First-principles data

Crystal  Space group  Theory  Seebeck coefficient calculated with AMSET at 600 K and a hole concentration of 10¹⁹ cm⁻³ [uV/K]  Fröhlich scattering rate for holes in the pristine material at 600 K [per ps]
Tl3NbSe4  I-43m  AMSET without the carriers' screening of phonons (r2SCAN's bands fitted to HSE06's, with spin-orbit coupling)  493  389.0